Cs4InCuAs2 (space group C2/m) | WC | density of electronic states g(E) within roughly 0.2 eV on either side of the Fermi level 0.819 states/eV per atom
Mn2Fe(001) (space group C2/c), 9.8 Å thick layer | r2SCAN+rVV10 | density of electronic states g(E) within roughly 0.2 eV on either side of the Fermi level 1.242 states/eV per atom
TaMo3 (space group Immm), +4.5% shear strain between [010] and [001] | DFT (PBEsol) | density of electronic states g(E) within roughly 0.2 eV on either side of the Fermi level 0.479 states/eV per atom | average band velocity magnitude at EF 7.306 10⁵ m/s | E(ε) − E(0) 14.99 meV atom⁻¹ | shear stress 6.771 GPa
CaPdCuGa2 (space group I-4m2), 10 GPa | vdW-DF-C09 | density of electronic states g(E) within roughly 0.2 eV on either side of the Fermi level 0.484 states/eV per atom
WCu8 (space group I4/mmm) | vdW-DF-C09 | density of electronic states g(E) within roughly 0.2 eV on either side of the Fermi level 0.554 states/eV per atom
InAl3NSb3 (space group R3m) | r2SCAN meta-GGA | density of electronic states g(E) within roughly 0.2 eV on either side of the Fermi level 0.298 states/eV per atom
Sn2Hg2STe2Se (space group Pm) | rVV10 | density of electronic states g(E) within roughly 0.2 eV on either side of the Fermi level 0.385 states/eV per atom
HfZrMn4 (space group F-43m), tetrahedral spin order | DFT-LDA | density of electronic states g(E) within roughly 0.2 eV on either side of the Fermi level 1.698 states/eV per atom | largest local spin magnetic moment μ_spin 0.000 μ_B | energy relative to the ferromagnetically initialized state 9.601 meV per Mn atom